Computed values

1. Mo5Ti3 (No. 229): SevenNet-l3i5 (machine-learned potential) Voigt–Reuss–Hill shear modulus 37.21 GPa, Young's modulus (Voigt–Reuss–Hill average) 105.4 GPa, c11 267.0 GPa, c12 182.7 GPa, c44 34.24 GPa, ν_VRH 0.417
2. eta-CCo2W4: r2SCAN meta-GGA density of states at the Fermi level 0.42 per eV per atom
3. AgCuS6 (No. 12): r2SCAN+rVV10 calculated single-layer band gap 0.00 eV
4. 2H-AgGaO2 (P63/mmc), (10-11) surface, ending in half a plane of Ga over O, from the bulk band edges: HSE06 hybrid DFT surface electron affinity χ 3.6 eV
5. N8O6P6Sr3 (No. 147): r2SCAN meta-GGA bulk modulus 96 GPa
6. Ag2AuBr6Mn (No. 146): r2SCAN+U+rVV10 formation energy -0.5 eV atom⁻¹
7. eta-N2Ti3(01-15) slab, top layer Ti, then N: r2SCAN meta-GGA out-of-plane displacement of outer titanium atoms (positive away from the slab centre) -0.12 Å
8. La2O6SrTi (No. 148), at the lattice parameters of CaLa2TiO6: evGW0@r2SCAN calculated minimum direct band gap 6.130 eV
9. AsBBaIr2 (No. 107): DFT (PBEsol) mean atomic volume 19 Å3/atom
10. K2In2RuO6 (C2/m): r2SCAN meta-GGA electric field gradient V_zz at K -4.19 ×10²¹ V/m², EFG asymmetry (K) 0.11, magnitude of the K quadrupole coupling constant 6.11 MHz, highest zero-field quadrupole resonance frequency of the K nuclei 3.06 MHz, electric field gradient V_zz at In 8.30 ×10²¹ V/m², EFG asymmetry (In) 0.04
11. Pd3B/AlGaN2(10-10) contact: r2SCAN with HSE06 band edges (remark: this method failed its lab check) n-SBH 2.19 eV, p-SBH 1.99 eV
12. Ba2Cu3F12Rh (No. 166): r2SCAN+U mean atoms-in-molecules (AIM) charge on Ba 1.77 e, mean atoms-in-molecules (AIM) charge on Cu 1.14 e, mean atoms-in-molecules (AIM) charge on Rh 1.59 e, mean atoms-in-molecules (AIM) charge on F -0.71 e
13. glassy tellurium-oxygen (33.3 at.% Te and 66.7 at.% O), Sr_Te center, ⟨…⟩ over sites: HSE06 hybrid DFT (remark: this method failed its lab check; a learned potential made the glass; the carrier often lies away from the defect) (0/-1) CTL above the VBM 2.17 eV, (0/-1) CTL below the CBM 1.75 eV, (-1/-2) CTL above the VBM 1.00 eV, (-1/-2) CTL below the CBM 2.93 eV, (0/-2) CTL above the VBM 1.59 eV, (0/-2) CTL below the CBM 2.34 eV
14. Ti2IrPdCu2In2 (P-4m2): r2SCAN meta-GGA unscreened Drude plasma energy 3.01 eV, ħω of the lowest plasmon 13.53 eV, solar absorptance α_s (opaque) 48 %, fraction of daylight transmitted by a 10-nm-thick film 28 %, hyperbolic window width 0.00 eV, ⟨ε_2^inter⟩ (800–2500 nm) 25
15. LaTiSbO6 (P312), temperature: 300: Boltzmann equation in PET-MAD, on a structure that the potential relaxed and DFT didn't average lattice thermal conductivity at 300 K from the Boltzmann transport equation with a machine-learned potential 5.93 W/(m·K), κ_ph at 300 K along the most thermally conductive direction, from the BTE using a machine learning potential (MLP) 6.36 W/(m·K), lattice contribution to the thermal conductivity at 300 K, minimized over direction (Boltzmann equation, ML interatomic potential) 5.05 W/(m·K), highest-to-lowest directional ratio of lattice thermal conductivity κ_l at 300 K obtained by solving the BTE with a machine learning potential (MLP) 1.26, average lattice thermal conductivity without isotope scattering at 300 K from the Boltzmann transport equation with a machine-learned interatomic potential 5.94 W/(m·K), average phonon linewidth as a percentage of frequency at 300 K from a BTE calculation with a machine learning potential (MLP) 1.92 %
16. Ga2TaTi4V (No. 139), (001) plane strained biaxially by -1%: SevenNet-l3i5 (machine-learned potential) (remark: doubtful: it relaxed to a cell whose proportions differ from the given one's by over 8%) mean atomic volume 16 Å3/atom
17. AlIr4Mg3 (No. 123): r2SCAN meta-GGA real part of the dielectric function at 633 nm -4.4, imaginary permittivity ε″ at 633 nm 11
18. K2Rh3S4 (No. 69): r2SCAN meta-GGA per-atom electron population of the occupied K(3p) states 6.0, normalized first moment of the occupied K 3p projected density of states about the VBM -14.43 eV, per-atom electron population of the occupied Rh(4d) states 8.0, normalized first moment of the occupied Rh 4d projected density of states about the VBM -2.62 eV, per-atom electron population of the occupied S(3p) states 4.6, normalized first moment of the occupied S 3p projected density of states about the VBM -3.89 eV
19. AgCl5CuK (No. 15): r2SCAN+U+rVV10 formation energy -1.0 eV atom⁻¹
20. MgNi2IrO6 (R3): r2SCAN+U site-projected magnetic moment of Ir -1.02 μ_B
21. IrMg4Pt2 (No. 166): r2SCAN meta-GGA (remark: metallic, and in good metals electrons carry most of the heat) Pugh ratio (K/G) 2.49, longitudinal acoustic velocity 4.18 km/s, shear sound velocity 2.14 km/s, mean sound speed 2.39 km/s, Θ_D 276 K, minimum lattice thermal conductivity 0.71 W/(m·K)
22. Au2NiIn (I4/mmm): DFT (PBEsol) mean density of states in a window of roughly ±0.2 eV centred on E_F 0.481 states/eV per atom, ⟨v_F⟩ 7.792 10⁵ m/s
23. cadmium titanium oxide (No. 62): evGW@r2SCAN strong optical absorption onset E_onset at 10 μm⁻¹ 4.360 eV, reflectance (589 nm) 16.66 %, optical constant n at 589 nm 2.379, imaginary part of the refractive index at 589 nm 0.000, optical constant n at 193 nm 1.732, imaginary part of the refractive index at 193 nm 1.507
24. CIrMgNiRu (No. 47): DFT-LDA mean atomic volume 12 Å3/atom